Calculated properties

DFT (LDA) run on trigonal MgZn3S3Se(11-20) surface (#156), 9.7 Å film (remark: doubtful: it includes the strain energy of another functional's geometry) finished: surface energy = 0.64 J/m²